Mg3Mn4O7 (space group Immm) by r2SCAN+U => average electron effective mass 0.34 m0
CaBi2MnO6 (space group R3) by r2SCAN+U => average electron effective mass 1.30 m0
CaAg2(SeO3)2 (space group C2/m) by r2SCAN meta-GGA => average electron effective mass 0.75 m0
Sr3VPO8 (space group R3m) by TM (remark: doubtful) => average electron effective mass 5.60 m0